Simulation summary

1. Cu$_3$RuS$_4$ (No. 121): r²SCAN copper 3d occupation number per atom 9.6, copper 3d band centre (filled states only, Fermi level at zero) -2.70 eV, ruthenium 4d occupation number per atom 6.8, ruthenium 4d band centre (filled states only, Fermi level at zero) -3.28 eV, sulfur 3p occupation number per atom 4.7, sulfur 3p band centre (filled states only, Fermi level at zero) -4.42 eV
2. In$_4$SbSe$_3$ (No. 139): r²SCAN+rVV10 indium 5s occupation number per atom 1.3, indium 5s band centre (filled states only, Fermi level at zero) -4.94 eV, indium 5p occupation number per atom 1.5, antimony 5s occupation number per atom 1.5, antimony 5s band centre (filled states only, Fermi level at zero) -9.62 eV, antimony 5p occupation number per atom 3.5
3. Au$_2$MgPt$_5$ (No. 139): r²SCAN platinum 5d occupation number per atom 9.1, platinum 5d band centre (filled states only, Fermi level at zero) -3.13 eV, gold 5d occupation number per atom 9.7, gold 5d band centre (filled states only, Fermi level at zero) -4.38 eV
4. Li$_4$O$_6$SbTl (No. 5): r²SCAN antimony 5p occupation number per atom 1.1, antimony 5p band centre (filled states only, valence band top at zero) -4.03 eV, oxygen 2p occupation number per atom 5.1, oxygen 2p band centre (filled states only, valence band top at zero) -1.92 eV
5. As$_2$Cs$_3$Sc (No. 72): r²SCAN+rVV10 cesium 5p occupation number per atom 5.9, cesium 5p band centre (filled states only, valence band top at zero) -9.84 eV, scandium 3d occupation number per atom 1.7, arsenic 4s occupation number per atom 1.7, arsenic 4s band centre (filled states only, valence band top at zero) -9.18 eV, arsenic 4p occupation number per atom 4.5
6. ReP4 (Pbca): r²SCAN rhenium 5d occupation number per atom 6.3, rhenium 5d band centre (filled states only, valence band top at zero) -2.77 eV, phosphorus 3p occupation number per atom 3.4, phosphorus 3p band centre (filled states only, valence band top at zero) -5.15 eV
7. As$_5$FY$_6$ (No. 12): r²SCAN yttrium 4d occupation number per atom 2.0, yttrium 4d band centre (filled states only, Fermi level at zero) -3.41 eV, arsenic 4s occupation number per atom 1.5, arsenic 4s band centre (filled states only, Fermi level at zero) -11.31 eV, arsenic 4p occupation number per atom 4.0, arsenic 4p band centre (filled states only, Fermi level at zero) -3.25 eV
8. La$_3$Ni$_4$Si$_2$ (No. 12): r²SCAN lanthanum 5d occupation number per atom 2.3, lanthanum 5d band centre (filled states only, Fermi level at zero) -2.27 eV, lanthanum 4f occupation number per atom 0.2, lanthanum 4f band centre (filled states only, Fermi level at zero) -1.71 eV, nickel 3d occupation number per atom 8.9, nickel 3d band centre (filled states only, Fermi level at zero) -2.01 eV